Computed values

SrRbPS₄ (P2₁, no. 4) by PBE => cell volume per atom 28.9 Å³/atom